Calculated properties

Ba10 O41 Tb20 [Pm, No. 6] was studied in hybrid DFT (HSE06) (remark: 4f levels left out), where its calculated E_g equals 4.58 eV.